Calculated properties

crystal  space group  theory  remark  result
rhombohedral Bi2Se3  -  r2SCAN+rVV10  -  cell volume (hexagonal axes, Z = 3) 435.9 Å³
LiHg2InS4  I-4  r2SCAN+rVV10  -  cell volume (Z = 2) 381.8 Å³
P2OSe2  P4/nmm  PBE+D3(BJ)  -  cell volume 164.3 Å³; number of formula units Z 2
MgCu2-type ScNi2  -  DFT-r2SCAN  -  cell volume 321.1 Å³; number of formula units Z 8; volume per atom 13.38 Å³
Zr4TiN5  R-3m  DFT-PBEsol  -  cell volume (hexagonal axes) 338.9 Å³; number of formula units Z 3; volume per atom 11.30 Å³
MnP-type PtSi  -  SevenNet-l3i5 (machine-learned potential)  -  cell volume (8 atoms) 123.1 Å³
BaAlF6  Fm-3m  DFT-HSE06  -  cell volume 677.8 Å³; number of atoms in the cell 32
IrSnSe4  C2/m  HSE06+D3(BJ)  -  cell volume 260.0 Å³; number of atoms in the cell 12; volume per atom 21.67 Å³
TiGaO3  R3c  SevenNet-0 (machine-learned potential)  -  cell volume (hexagonal axes) 318.9 Å³; number of atoms in the cell 30
BeB2  P63/mmc  DFT-PBE  -  cell volume (Z = 2) 39.06 Å³; volume per atom 6.510 Å³
NiAgIn  P3m1  DFT-r2SCAN  -  cell volume 196.6 Å³; number of formula units Z 4
B4Se5S  P21/m  r2SCAN+rVV10  -  cell volume 475.4 Å³; number of formula units Z 2; volume per atom 23.77 Å³
Ba2CoIr3Cu2  Pm  DFT-r2SCAN  -  cell volume 178.9 Å³; number of atoms in the cell 8
Ag  Im-3m  PBEsol+D3  -  cell volume 32.55 Å³; number of atoms in the cell 2
Cd2MgZnTe4  Amm2  DFT-HSE06  -  cell volume 531.8 Å³; number of formula units Z 2
PtPdSe4  P2/m  PET-MAD-S 1.6 (machine-learned potential)  doubtful: it relaxed to a cell whose proportions differ from the given one's by over 8%  cell volume (6 atoms) 130.4 Å³
CaAu2Sn2  C2/m  DFT-PBEsol  -  cell volume 239.5 Å³; number of formula units Z 2; volume per atom 23.95 Å³
Al2B2N2SbAs  Cm  r2SCAN+SOC  -  cell volume (16 atoms) 214.3 Å³
Ag2ZnGeS3Te  Cm  DFT-HSE06  -  cell volume (16 atoms) 379.5 Å³
Ge  -  RPBE  -  cell volume (8 atoms) 203.5 Å³; volume per atom 25.43 Å³
Pd4GeSi  P-6  PET-OMAD-S (machine-learned potential)  -  cell volume 256.8 Å³; number of formula units Z 3
Ra2MgF6  Fm-3m  DFT-HSE06  -  cell volume 580.7 Å³; number of atoms in the cell 36
cubic AlN  F-43m  PET-OMAD-S (machine-learned potential)  -  cell volume (8 atoms) 83.97 Å³
YHfAg  P21/m  DFT-PBEsol  -  cell volume (6 atoms) 134.6 Å³
NaSbSe2  R-3m  r2SCAN+rVV10  -  cell volume (hexagonal axes) 304.4 Å³; number of formula units Z 3
PbO  F-43m  rev-vdW-DF2  -  cell volume (8 atoms) 177.5 Å³
LaTi3  P-6m2  DFT-HSE06  -  cell volume (4 atoms) 83.07 Å³
Ca4Sc3N5  R-3m  DFT-r2SCAN  -  cell volume (hexagonal axes, 36 atoms) 598.3 Å³; volume per atom 16.62 Å³
orthorhombic GdScO3  -  MACE-MPA-0 (machine-learned potential)  -  cell volume (Z = 4) 254.9 Å³
K4Cl3Br  R-3m  PBE+D3  -  cell volume (hexagonal axes) 816.6 Å³; number of formula units Z 3; volume per atom 34.03 Å³
B2SbAs  P-4m2  SevenNet-l3i5 (machine-learned potential)  -  cell volume 63.40 Å³; number of atoms in the cell 4
AgZnN  F-43m  r2SCAN+rVV10  -  cell volume (Z = 4) 158.8 Å³